Q: What does HSE06 give for the V_{Hf}-V_{O} complex in ordered Hf0.5Zr0.5O2 [Pc] (an ordered alloy) (remark: the host may rearrange around v_Hf–v_O(0))?
A: The metastable acceptor level (0/1-) above E_v is 1.67 eV and the metastable acceptor level (0/1-) below E_c is 3.91 eV.

Q: What does r²SCAN give for CsAsF6 [R-3]?
A: The wavenumber of the most intense infrared band is 672 1/cm, the absolute infrared intensity of the most intense band is 659 km/mol, the total infrared absorption intensity is 1443 km/mol and the highest longitudinal-optic (LO) polar mode frequency is 722 1/cm.

Q: What does r²SCAN with HSE06 band edges give for Zr on Sc's site in Sm2CoScO6 [P21/c] (remark: further charges may be stable)?
A: The unpaired-spin count for q = +1 is 0.00 and the unpaired-spin count for q = 0 is 1.

Task: estimate the r²SCAN with HSE06 band edges result for the Ni_{In} defect in In(SeO3)(OH) [P-1] (site 2i at 0.11 0.02 0.19) (remark: further charges may be stable).
Answer: emission linewidth at 300 K for electron capture by the 0 charge state 0.66 eV

Task: estimate the r²SCAN+rVV10 with HSE06 band edges result for the Na_{Ge} defect in alpha-GeTe (in the growth that favours it most).
Answer: formation energy ΔE_f with the Fermi level at the center of the bandgap -0.15 eV

Task: estimate the r²SCAN result for PrCoGe3 [I4mm].
Answer: Drude plasma frequency 3.52 eV, Fermi-surface rms average of v_F 5.05 ×10⁵ m/s, ρλ 21.2 ×10⁻¹⁶ Ω m², ħω_p,min 3.43 eV, ħω_p (max) 3.56 eV and figure of merit ρλ along the optimal transport axis 19.6 ×10⁻¹⁶ Ω m²

Task: estimate the PET-OMat-S (machine-learned potential) result for CaO2 [Immm] (-0.75% biaxial strain in the (100) plane).
Answer: energy relative to the unstrained structure 0.714 meV atom⁻¹ and half-trace of the in-plane stress tensor (compression negative) -1.165 GPa

Q: What does PET-OMat-S+D3(BJ) (machine-learned potential) give for Ga6AlBN4As4 [P1] (+3% biaxial strain in the (001) plane, other dimensions held)?
A: The energy relative to the unstrained structure is 20.02 meV atom⁻¹ and the half-trace of the in-plane stress tensor (compression negative) is 6.340 GPa.

Task: estimate the r²SCAN result for NbWIrPt [Pmmm].
Answer: Re(ε) at 633 nm 5.6 and imaginary permittivity ε″ at 633 nm 34

As measured, KPO3 (phase not stated) has a refractive index of 1.465 (at 589 nm, in the basal plane).
Task: estimate the r²SCAN shifted to the HSE06 gap result for KPO3 [P21/c].
Answer: refractive index for 589 nm light polarised parallel to the b-axis 1.51, refractive index at 589 nm in a direction 47° from the a axis 1.51 and refractive index n for 589 nm light polarised at 22° to the c axis 1.53

Q: What does r²SCAN give for VRhPt [C2/m]?
A: The Drude plasma frequency is 4.10 eV, the Fermi-surface rms average of v_F is 4.03 ×10⁵ m/s, the ρλ is 12.6 ×10⁻¹⁶ Ω m², the ħω_p,min is 1.63 eV, the ħω_p (max) is 5.82 eV and the figure of merit ρλ along the optimal transport axis is 6.22 ×10⁻¹⁶ Ω m².

Task: estimate the r²SCAN result for Ca2Ir2Ge [C2/c].
Answer: C44 34.5 GPa, C55 48.4 GPa, C66 56.0 GPa, C15 -25.2 GPa, C25 -3.0 GPa and C35 -13.5 GPa

Q: What does r²SCAN+rVV10 give for RbGe3P3 [Pmc21]?
A: The Rb 4p orbital occupancy per atom is 6.0, the barycentre of the filled part of the Rb 4p band referenced to the valence band edge E_v is -11.51 eV, the Ge 4s orbital occupancy per atom is 1.4, the barycentre of the filled part of the Ge 4s band referenced to the valence band edge E_v is -8.31 eV, the Ge 4p orbital occupancy per atom is 2.5 and the P 3p orbital occupancy per atom is 3.7.

Q: What does r²SCAN+rVV10 give for CuN2F2 [C2/m]?
A: The principal EFG component V_zz at the Cu site is -18.8 ×10²¹ V/m², the asymmetry parameter of the electric field gradient at Cu is 0.21, the size of the Cu NMR quadrupolar coupling C_Q is 100 MHz, the highest ν_NQR(Cu) is 50.4 MHz, the principal EFG component V_zz at the N site is -11.4 ×10²¹ V/m² and the asymmetry parameter of the electric field gradient at N is 0.01.

Q: What does HSE06 + SOC give for electron carriers in AlSiSe3 [P-31m]?
A: The thermoelectric power at 600 K and a carrier density of 1e+18 cm⁻³ is -382 μV/K, the thermoelectric power at 600 K and a carrier density of 1e+19 cm⁻³ is -203 μV/K, the thermoelectric power at 600 K and a carrier density of 1e+20 cm⁻³ is -129 μV/K and the thermoelectric power at 600 K and a carrier density of 1e+21 cm⁻³ is -96 μV/K.

Q: What does r²SCAN+rVV10 give for Na4Ra3P4 [Immm]?
A: The theoretical band gap is 0.58 eV.

Q: What does r²SCAN+rVV10 give for Ta2VTe6 [C2/m]?
A: The Ta 5d orbital occupancy per atom is 4.0, the band center ε_5d − E_F of occupied Ta states is -2.89 eV, the V 3d orbital occupancy per atom is 3.9, the band center ε_3d − E_F of occupied V states is -1.46 eV, the Te 5s orbital occupancy per atom is 1.8 and the band center ε_5s − E_F of occupied Te states is -11.39 eV.

Task: estimate the r²SCAN result for Au6Ga2Sn [C2/m].
Answer: Drude plasma frequency 6.74 eV, Fermi-surface rms average of v_F 10.4 ×10⁵ m/s, ρλ 11.7 ×10⁻¹⁶ Ω m², ħω_p,min 5.31 eV, ħω_p (max) 7.61 eV and figure of merit ρλ along the optimal transport axis 9.58 ×10⁻¹⁶ Ω m²

Task: estimate the r²SCAN result for a (101)-oriented Ba3TiO5 surface [I4/mcm].
Answer: surface ionization energy 4.32 eV

Q: What does r²SCAN give for BaRuIrB2 [I-4m2]?
A: The rigidity modulus is 46.5 GPa, the modulus of elasticity in tension is 120 GPa, the Poisson's ratio ν is 0.29, the ρ_calc is 8.34 g cm⁻³, the B is 95.1 GPa and the Ranganathan–Ostoja-Starzewski anisotropy index is 3.1.

Q: What does r²SCAN+rVV10 give for BaPtSb [P-6m2]?
A: The Sb 5p orbital occupancy per atom is 4.0 and the band center ε_5p − E_F of occupied Sb states is -2.55 eV.

Task: estimate the r²SCAN result for Ca2AlVO6 [P21].
Answer: net magnetic moment μ 0.00 μB per atom

Q: What does r²SCAN+rVV10 give for the neutral V_{Ca} defect in Ca2PdGa [R3m] (site 3a at 0 0 0, Ca-rich)?
A: The energy of formation with atoms fixed at their unrelaxed positions is 2.25 eV.

Task: estimate the r²SCAN result for Au2AgIn [Fm-3m].
Answer: R at λ = 450 nm 74 %, R at λ = 550 nm 68 %, R at λ = 633 nm 68 % and R at λ = 650 nm 69 %